Simulation summary

Calculations on TiCr2P3 (Pm) with DFT-r2SCAN yield a PDOS(EF) of titanium 3d orbitals per eV per atom of Ti of 0.93, a PDOS(EF) of chromium 3d orbitals per eV per atom of Cr of 0.68 and a PDOS(EF) of phosphorus 3p orbitals per eV per atom of P of 0.15.
With DFT-r2SCAN, we obtain for Ti3C2Sb (P63/mmc) a PDOS(EF) of titanium 3d orbitals per eV per atom of Ti of 0.60, a PDOS(EF) of carbon 2p orbitals per eV per atom of C of 0.059, a PDOS(EF) of antimony 5s orbitals per eV per atom of Sb of 0.028 and a PDOS(EF) of antimony 5p orbitals per eV per atom of Sb of 0.37.
Calculations on BiU2N2 (I4/mmm) with DFT-r2SCAN yield a PDOS(EF) of bismuth 6s orbitals per eV per atom of Bi of 0.006, a PDOS(EF) of bismuth 6p orbitals per eV per atom of Bi of 0.33, a PDOS(EF) of uranium 6d orbitals per eV per atom of U of 0.13, a PDOS(EF) of uranium 5f orbitals per eV per atom of U of 1.12 and a PDOS(EF) of nitrogen 2p orbitals per eV per atom of N of 0.026.
With r2SCAN+rVV10, we obtain for YZrSb (I4/mmm, #139) a PDOS(EF) of yttrium 4d orbitals per eV per atom of Y of 1.27, a PDOS(EF) of zirconium 4d orbitals per eV per atom of Zr of 1.11, a PDOS(EF) of antimony 5s orbitals per eV per atom of Sb of 0.009 and a PDOS(EF) of antimony 5p orbitals per eV per atom of Sb of 0.083.
With DFT-r2SCAN, we obtain for Y2SiSe (C2/c, #15) a PDOS(EF) of yttrium 4d orbitals per eV per atom of Y of 0.14, a PDOS(EF) of silicon 3p orbitals per eV per atom of Si of 0.21 and a PDOS(EF) of selenium 4p orbitals per eV per atom of Se of 0.044.
Calculations on Mn3Cr5O16 (Cm, #8) with r2SCAN+U yield a PDOS(EF) of manganese 3d orbitals per eV per atom of Mn of 0.051, a PDOS(EF) of chromium 3d orbitals per eV per atom of Cr of 0.55 and a PDOS(EF) of oxygen 2p orbitals per eV per atom of O of 0.21.
Calculations on TiNb2Sb (Ama2, #40) with DFT-r2SCAN yield a PDOS(EF) of titanium 3d orbitals per eV per atom of Ti of 1.67, a PDOS(EF) of niobium 4d orbitals per eV per atom of Nb of 1.22, a PDOS(EF) of antimony 5s orbitals per eV per atom of Sb of 0.023 and a PDOS(EF) of antimony 5p orbitals per eV per atom of Sb of 0.14.
Calculations on Co4MnS8 (C2/m, #12) with DFT-r2SCAN yield a PDOS(EF) of cobalt 3d orbitals per eV per atom of Co of 0.45, a PDOS(EF) of manganese 3d orbitals per eV per atom of Mn of 0.32 and a PDOS(EF) of sulfur 3p orbitals per eV per atom of S of 0.32.
Calculations on Ba5In (P4/mmm, #123) with DFT-r2SCAN yield a PDOS(EF) of barium 5d orbitals per eV per atom of Ba of 0.37, a PDOS(EF) of indium 5s orbitals per eV per atom of In of 0.029 and a PDOS(EF) of indium 5p orbitals per eV per atom of In of 0.58.
Calculations on TiVGa2 (P4/mmm) with DFT-r2SCAN yield a PDOS(EF) of titanium 3d orbitals per eV per atom of Ti of 0.85, a PDOS(EF) of vanadium 3d orbitals per eV per atom of V of 0.67, a PDOS(EF) of gallium 4s orbitals per eV per atom of Ga of 0.010 and a PDOS(EF) of gallium 4p orbitals per eV per atom of Ga of 0.12.
Calculations on ZrPd5Zn (P4/mmm, #123) with DFT-r2SCAN yield a PDOS(EF) of zirconium 4d orbitals per eV per atom of Zr of 0.69, a PDOS(EF) of palladium 4d orbitals per eV per atom of Pd of 0.15 and a PDOS(EF) of zinc 3d orbitals per eV per atom of Zn of 0.008.
Calculations on TiNb12In3 (Pmmm) with DFT-r2SCAN yield a PDOS(EF) of titanium 3d orbitals per eV per atom of Ti of 1.12, a PDOS(EF) of niobium 4d orbitals per eV per atom of Nb of 1.30, a PDOS(EF) of indium 5s orbitals per eV per atom of In of 0.031 and a PDOS(EF) of indium 5p orbitals per eV per atom of In of 0.35.
Calculations on YbMgSi (Pnma, #62) with DFT-r2SCAN yield a PDOS(EF) of ytterbium 5d orbitals per eV per atom of Yb of 0.23, a PDOS(EF) of ytterbium 4f orbitals per eV per atom of Yb of 1.76 and a PDOS(EF) of silicon 3p orbitals per eV per atom of Si of 0.14.
With DFT-r2SCAN, we obtain for La2ScPd3Sn4 (P-4m2, #115) a PDOS(EF) of lanthanum 5d orbitals per eV per atom of La of 0.42, a PDOS(EF) of lanthanum 4f orbitals per eV per atom of La of 0.075, a PDOS(EF) of scandium 3d orbitals per eV per atom of Sc of 0.64, a PDOS(EF) of palladium 4d orbitals per eV per atom of Pd of 0.22, a PDOS(EF) of tin 5s orbitals per eV per atom of Sn of 0.041 and a PDOS(EF) of tin 5p orbitals per eV per atom of Sn of 0.34.
Calculations on MnFeRhAl (P-4m2, #115) with DFT-r2SCAN yield a PDOS(EF) of manganese 3d orbitals per eV per atom of Mn of 0.23, a PDOS(EF) of iron 3d orbitals per eV per atom of Fe of 0.99, a PDOS(EF) of rhodium 4d orbitals per eV per atom of Rh of 0.35 and a PDOS(EF) of aluminum 3p orbitals per eV per atom of Al of 0.17.
Calculations on Y3C5 (P4/mmm, #123) with DFT-r2SCAN yield a PDOS(EF) of yttrium 4d orbitals per eV per atom of Y of 0.32 and a PDOS(EF) of carbon 2p orbitals per eV per atom of C of 0.091.
Calculations on Y2NiC4 (Ibam, #72) with DFT-r2SCAN yield a PDOS(EF) of yttrium 4d orbitals per eV per atom of Y of 0.26, a PDOS(EF) of nickel 3d orbitals per eV per atom of Ni of 0.31 and a PDOS(EF) of carbon 2p orbitals per eV per atom of C of 0.12.
Calculations on Ta4FeZn (P4/mcc) with DFT-r2SCAN yield a PDOS(EF) of tantalum 5d orbitals per eV per atom of Ta of 0.77, a PDOS(EF) of iron 3d orbitals per eV per atom of Fe of 0.59 and a PDOS(EF) of zinc 3d orbitals per eV per atom of Zn of 0.027.
With DFT-r2SCAN, we obtain for BiNb2O6 (C2/m, #12) a PDOS(EF) of bismuth 6s orbitals per eV per atom of Bi of 0.001, a PDOS(EF) of bismuth 6p orbitals per eV per atom of Bi of 0.16, a PDOS(EF) of niobium 4d orbitals per eV per atom of Nb of 0.42 and a PDOS(EF) of oxygen 2p orbitals per eV per atom of O of 0.023.
Calculations on Mn6CN (R-3, #148) with DFT-r2SCAN yield a PDOS(EF) of manganese 3d orbitals per eV per atom of Mn of 0.78, a PDOS(EF) of carbon 2p orbitals per eV per atom of C of 0.16 and a PDOS(EF) of nitrogen 2p orbitals per eV per atom of N of 0.11.
Calculations on Rb3Pt2O6 (R-3, #148) with DFT-r2SCAN yield a PDOS(EF) of platinum 5d orbitals per eV per atom of Pt of 0.40 and a PDOS(EF) of oxygen 2p orbitals per eV per atom of O of 0.21.
With r2SCAN+rVV10, we obtain for La6NiTe2 (P-62m, #189) a PDOS(EF) of lanthanum 5d orbitals per eV per atom of La of 1.04, a PDOS(EF) of lanthanum 4f orbitals per eV per atom of La of 0.12, a PDOS(EF) of nickel 3d orbitals per eV per atom of Ni of 0.39, a PDOS(EF) of tellurium 5s orbitals per eV per atom of Te of 0.016 and a PDOS(EF) of tellurium 5p orbitals per eV per atom of Te of 0.087.
Calculations on Sc2NiCu6 (C2/m, #12) with DFT-r2SCAN yield a PDOS(EF) of scandium 3d orbitals per eV per atom of Sc of 0.60, a PDOS(EF) of nickel 3d orbitals per eV per atom of Ni of 0.31 and a PDOS(EF) of copper 3d orbitals per eV per atom of Cu of 0.079.
With DFT-r2SCAN, we obtain for Mn4AuZnN2 (Amm2, #38) a PDOS(EF) of manganese 3d orbitals per eV per atom of Mn of 0.26, a PDOS(EF) of gold 5d orbitals per eV per atom of Au of 0.083, a PDOS(EF) of zinc 3d orbitals per eV per atom of Zn of 0.007 and a PDOS(EF) of nitrogen 2p orbitals per eV per atom of N of 0.085.